Simulation summary

- Cd4SSeTe2 in Pmm2: PET-MAD-S 1.6 (machine-learned potential) volume of the conventional unit cell 198.7 Å³, number of formula units Z 1, volume per atom 24.84 Å³
- monoclinic AlInTe₃ in C2/m, No. 12: rVV10 volume of the conventional unit cell 687.4 Å³, number of formula units Z 4
- orthorhombic InRbCsBr₅ in Pmmm, No. 47: PBEsol+D3 volume of the conventional unit cell (8 atoms) 302.7 Å³
- orthorhombic Ti₈Pb₈O₂₃ in Pmm2, No. 25: r2SCAN meta-GGA volume of the conventional unit cell (39 atoms) 532.7 Å³, volume per atom 13.66 Å³
- tetragonal Cu₂TiSb in P4/mmm, No. 123: GGA-PBEsol volume of the conventional unit cell 59.91 Å³, number of atoms in the cell 4, volume per atom 14.98 Å³
- tetragonal Al₈CrLu₂ in P4/mmm, No. 123: GGA-PBE volume of the conventional unit cell (Z = 1) 200.3 Å³, volume per atom 18.21 Å³
- Ca2YN2 in C2/m: HSE12s volume of the conventional unit cell 199.1 Å³, number of formula units Z 2
- trigonal NbZr₂N₃ in P3̄m1, No. 164: SevenNet-0 (machine-learned potential) volume of the conventional unit cell 71.38 Å³, number of formula units Z 1, volume per atom 11.90 Å³
- Mg2Ni5CuB in I4mm: r2SCAN meta-GGA volume of the conventional unit cell (18 atoms) 203.9 Å³
- trigonal CaGe₂ in P3̄m1, No. 164: PET-OMAD-S (machine-learned potential) volume of the conventional unit cell 67.41 Å³, number of atoms in the cell 3
- RbNaCd2P2 in P4mm: optB88-vdW volume of the conventional unit cell 156.0 Å³, number of atoms in the cell 6
- tetragonal Zn₂CdMgSe₄ in I4̄2m, No. 121: r²SCAN+rVV10 volume of the conventional unit cell 395.4 Å³, number of formula units Z 2